{"compound": "ScSe (scandium monoselenide)", "space_group": "P63/mmc, No. 194", "system": "(10-12) face", "method": "r2SCAN", "work function [eV]": 2.93}
{"compound": "Au4La2GeSi3(001) surface", "space_group": "P-4m2, No. 115", "system": "terminated by a half layer of Au, with La beneath", "method": "r2SCAN", "work function [eV]": 3.58}